Simulation summary

When monoclinic rhenium ditelluride [P21/c, monoclinic] is calculated with r2SCAN+rVV10, the net magnetic moment is 0.00 μB per formula unit. We ran DFT-PBEsol on tetragonal Mn2Co3Ni3 [P-4m2, tetragonal] (remark: another spin order may be lower) and found that its magnetic moment per formula unit is 8.33 μB. We ran HSEsol on NaYSnS4 [P2/c] and found that its total spin moment per formula unit is 0.00 μB. When NbS2Cl2 [C2/m] is calculated with DFT (r2SCAN), the magnetic moment per formula unit is 0.00 μB. When tetragonal Ti2V2Co [I4/mmm, tetragonal] is calculated with DFT (r2SCAN) (remark: the magnetic order is undecided), the total magnetic moment is 0.00 μB per formula unit. We ran DFT (r2SCAN) on orthorhombic Hf2TiCrN4 [Pmm2, orthorhombic] (remark: another spin order may be lower) and found that its net magnetic moment is 2.32 μB per formula unit. We ran DFT (r2SCAN) on tetragonal NdCo9Ga4 [I4/mcm, tetragonal] (remark: 4f moments left out; the magnetic order is undecided) and found that its net moment per formula unit is 13.75 μB. When hexagonal iron tetraboride [P63/mmc, hexagonal] is calculated with DFT (LDA), the magnetic moment is 0.66 μB per formula unit. We ran HSE06+D3 on defect chalcopyrite zinc indium telluride and found that its magnetic moment per formula unit is 0.00 μB. When KBaNiGe [Cmcm] is calculated with DFT (r2SCAN) (remark: the magnetic order is undecided), the net magnetic moment is 0.23 μB/formula unit. We ran DFT (r2SCAN) on triclinic Li2MoTe3 [P-1, triclinic] and found that its magnetic moment is 0.00 μB/formula unit. When NdAuAl [P63/mmc] is calculated with r2SCAN+D3(BJ) (remark: another spin order may be lower), the net magnetic moment is 3.52 μB per formula unit. We ran B3LYP on PrFe4P12 [Im-3] (remark: 4f moments left out) and found that its total spin moment is 0.59 μB/formula unit. When Sr2VO4F [P-1] is calculated with DFT (r2SCAN), the magnetic moment is 0.00 μB/formula unit. We ran DFT (r2SCAN) on trigonal Li3LaAs2 [P-3m1, trigonal] and found that its net magnetic moment is 0.00 μB/formula unit. When Ba3Sc(CO3)F7 [Cmcm] is calculated with r2SCAN+rVV10, the net moment per formula unit is 0.00 μB. We ran HSE06+D3 on tetragonal CuBe2GaTe4 [I-4, tetragonal] and found that its total spin moment per formula unit is 0.00 μB. When tetragonal Zr2Pb [I4/mmm, tetragonal] is calculated with DFT (r2SCAN), the magnetic moment is 0.00 μB/formula unit. When tetragonal Au2TiAl [P4/mmm, tetragonal] is calculated with HISS, the magnetic moment per formula unit is 1.20 μB. We ran r2SCAN+U on triclinic Fe5Pd2O12 [P-1, triclinic] and found that its total magnetic moment per formula unit is 6.00 μB. We ran r2SCAN+rVV10 on sulvanite Cu3NbSe4 [P-43m] and found that its magnetic moment per formula unit is 0.00 μB. When cubic CaMgNiH4 [P213, cubic] is calculated with DFT (r2SCAN), the total magnetic moment is 0.00 μB per formula unit. We ran DFT (r2SCAN) on MnVO3(AsO4) [P1] and found that its magnetic moment per formula unit is 0.00 μB. When manganese metasilicate clinopyroxene is calculated with hybrid DFT (HSE06) (remark: in its own antiferromagnetic order), the total magnetic moment is 0.00 μB per formula unit. We ran DFT (r2SCAN) on monoclinic Sc2Pd3Al9 [C2/c, monoclinic] and found that its magnetic moment per formula unit is 0.94 μB. When tetragonal Mn2Fe3Al4 [I4/mmm, tetragonal] is calculated with DFT (r2SCAN), the total magnetic moment is 0.00 μB/formula unit. We ran r2SCAN+rVV10 on Ba3CaP2Cl2 [Cm] and found that its magnetic moment per formula unit is 0.00 μB. We ran DFT (r2SCAN) on orthorhombic Fe2Mn3O8 [Cmce, orthorhombic] (remark: another spin order may be lower) and found that its total magnetic moment is 1.00 μB per formula unit. We ran r2SCAN+rVV10 on monoclinic copper zinc silicon sulfide [C2/m, monoclinic] and found that its magnetic moment is 0.00 μB per formula unit. When cubic CuScTe2 [Fd-3m, cubic] is calculated with hybrid DFT (HSE06), the net magnetic moment per f.u. is 0.00 Bohr magnetons. When β-Ti3Au [Pm-3n] is calculated with optB86b-vdW, the net moment per formula unit is 0.00 μB. When TaMoCo10 [R-3] is calculated with DFT (r2SCAN) (remark: another spin order may be lower), the magnetic moment per formula unit is 13.17 μB.